Calculated properties

r²SCAN+U predicts that Cu2CoO3 (space group Pmmn) (at 300 K) has a lattice thermal conductivity (κl) along [100] of 18 W/(m·K), a lattice thermal conductivity along [010] of 16 W/(m·K) and a κ_lat (c axis) of 8.7 W/(m·K).